RhO(OH) (Pmn2$_{1}$) (for T = 600 K) was studied in r2SCAN, where its lattice thermal conductivity within one 100 nm grain (a) equals 35 W/(m K), its lattice thermal conductivity within one 100 nm grain (b) equals 20 W/(m K) and its lattice thermal conductivity within one 100 nm grain (c) equals 18 W/(m K). Within r²SCAN+U, CrVMoO$_{7}$ (P-1) (for T = 300 K) is found to have a lattice thermal conductivity within one 100 nm grain (b) of 1.8 W/(m K).